Calculated properties

In₃Hf₅P (P6₃/mcm, hexagonal) | DFT-r2SCAN | absorption of a small sphere in water (400 to 700 nm) 16 μm²/μm³ | absorption of a small sphere in water (700 to 1350 nm) 5.0 μm²/μm³
Ni₂Pt₅Co₂Pd (P2/m, monoclinic) | DFT-PBEsol | volume 13 Å³ per atom
Ag2HgGeS4 (I-42m), (112) surface, ending in 3 S over Ag2HgGe, from the bulk band edges | DFT-HSE06 | surface ionization energy 6.5 eV
NiPd5 (P-6m2) | DFT-r2SCAN (remark: the magnetic order is undecided) | largest atomic moment 1.16 μB | magnetisation 0.38 T | size of the spin polarisation at Fermi level 72 %
SrCrF5 (C2/c), temperature: 300 | Boltzmann equation in the hybrid HSE06 (remark: without scattering by spins) | mean lattice thermal conductivity at 300 K by the Boltzmann equation in HSE06 2.73 W/(m K) | lattice thermal conductivity in HSE06 at 300 K in the worst direction 1.90 W/(m K) | ratio of the lattice thermal conductivity in HSE06 at 300 K in the best direction to that in the worst 1.7
ZrRb₂Si₃O₉ (P6₃/m, hexagonal) | DFT-r2SCAN | field gradient Vzz (Rb) 6.16 ×10²¹ V/m² | field gradient's asymmetry (Rb) 0.00 | quadrupole coupling size (Rb) 19.9 MHz | highest NQR line (Rb) 9.95 MHz | field gradient Vzz (Zr) -2.03 ×10²¹ V/m² | field gradient's asymmetry (Zr) 0.00
BaSm2PdO5 (P4/mbm), at 600 K | DFT-r2SCAN | lattice thermal conductivity (a) 1.8 W/(m K) | lattice thermal conductivity (b) 1.8 W/(m K) | lattice thermal conductivity (c) 2.1 W/(m K)
BiGdO₃ (R3̄, rhombohedral) | DFT-r2SCAN | elongation of the equilibrium shape 1 | flatness of the equilibrium shape 2.63 | share of the equilibrium shape on its main form of face 48 % | mean surface energy of the equilibrium shape 0.43 J/m² | formation energy of a 5 nm particle -2.388 eV per atom | sphericity of the equilibrium shape 0.78
NpSrO₃ (Imma, orthorhombic) | DFT-r2SCAN | nearest neighbours (Np–O) 2.23 Å | nearest neighbours (Sr–O) 2.49 Å
LuLi₃S₃ (R3̄, rhombohedral) | DFT-r2SCAN | energy above hull 29 meV/atom | cohesive energy 4.37 eV/atom | density 3.72 g/cm³
ZnPt₃Sr₃ (Cmcm, orthorhombic) | DFT-r2SCAN | elastic constant (C44) 31.6 GPa | elastic constant (C55) 27.5 GPa | elastic constant (C66) 31.3 GPa
NbS2 (Pa-3) | rMS-RPBEl | density of states within about 0.4 eV of the Fermi level 0.922 states/eV per atom